First-principles data

According to PET-OMAD-S (machine-learned potential), MgLi₂SnS₄ in P-42m, no. 111 has a cell volume (8 atoms) of 173.9 Å³.
At the DFT-PBEsol level, Sr2PdGa3 in P-6m2 shows a unit cell volume of 146.1 Å³ and a number of formula units Z of 1.
According to r2SCAN+rVV10, CH₄Co₂O₇P₂ in C2/c, no. 15 has a volume of the conventional unit cell of 1304 Å³ and a number of atoms in the cell of 128.
At the r2SCAN+rVV10 level, Rh₂Ge₃Te₃ in Cc, no. 9 shows a conventional cell volume (32 atoms) of 702.7 Å³ and a volume per atom of 21.96 Å³.
According to DFT-r2SCAN, TiTe in P-6m2, no. 187 has a volume of the unit cell (Z = 1) of 42.49 Å³ and a volume per atom of 21.25 Å³.
According to HISS, InGa₃Al₄N₈ in R3m, no. 160 has a volume of the conventional unit cell (hexagonal axes) of 535.8 Å³ and a number of formula units Z of 3.
At the rigid-ion Morse (force field) level, wurtzite MgO in P63mc shows a cell volume of 48.24 Å³ and a number of formula units Z of 2.
At the r2SCAN+U level, MnFe₃F₁₂ in C2/c, no. 15 shows a unit cell volume (64 atoms) of 803.8 Å³.